monoclinic Sc1 Sn1 Te3 Tl1 in P2_1/m, No. 11 by r2SCAN+rVV10 => volume 32 Å³ per atom
K3BAs2 in C2/c, at 300 K by r2SCAN+rVV10 => lattice thermal conductivity 0.79 W/(m K), isotopically pure lattice thermal conductivity 0.80 W/(m K), lattice thermal conductivity in 100 nm grains 0.65 W/(m K), lattice thermal diffusivity 0.64 mm²/s, isochoric heat capacity 1.24 MJ/(m³ K), heat capacity weighted anharmonic linewidth percent of frequency 5.0
monoclinic La4 Sb3 Se1 in P2/c, No. 13 by r2SCAN+rVV10 => nearest neighbours (La–Se) 3.17 Å, nearest neighbours (La–Sb) 3.20 Å
rhombohedral Br1 Tb1 in R-3m, No. 166 by r2SCAN+rVV10 => bulk over shear modulus 1.73, longitudinal sound speed 2.80 km/s, transverse sound speed 1.60 km/s, mean sound speed 1.78 km/s, Debye temperature 170 K, minimum lattice thermal conductivity 0.34 W/(m K)